Computed values

A15 CoV3 by PET-OMat-S (machine-learned potential) => unit-cell volume 100.4 Å³, number of atoms in the cell 8, volume per atom 12.54 Å³
Fe2LaO (Imma) by DFT (PBEsol) => unit cell volume 235.1 Å³, number of atoms in the cell 16
BeCo8Ga3Ta3W (Pm-3m) by r2SCAN meta-GGA => volume of the unit cell 200.8 Å³, number of formula units Z 1
Pt3Cu4 (R3m) by EAM (force field) => volume of the conventional unit cell (hexagonal axes) 273.3 Å³, number of atoms in the cell 21, volume per atom 13.02 Å³
Ta4ZnC2P (P-6m2) by HSEsol => volume of the conventional unit cell 108.8 Å³, number of formula units Z 1, volume per atom 13.60 Å³
Bi2Pt2Zn (Immm) by r2SCAN meta-GGA => volume of the unit cell (10 atoms) 209.7 Å³, volume per atom 20.97 Å³
wurtzite GeSi by DFT (PBEsol) => unit cell volume (4 atoms) 85.67 Å³
AgCd2GaS4 (Pmn21) by r2SCANh => cell volume V (16 atoms) 374.7 Å³
thallous fluoride (Fm-3m) by DFT (PBE) => unit-cell volume (Z = 4) 185.7 Å³
InN2Sc (Pmc21) by PET-OMAD-S (machine-learned potential) => unit cell volume 118.3 Å³, number of atoms in the cell 8
GeSi3 (R-3) by PET-OMAD-S (machine-learned potential) => cell volume V (hexagonal axes, 24 atoms) 440.3 Å³
A-site-ordered spinel Cr4CuGaS8 by DFT (PBE) => cell volume (Z = 4) 992.8 Å³